Simulation summary

Compound  Symmetry  Method  g(EF) [per eV per atom]
Mn6CoIr  Amm2  r2SCAN  0.45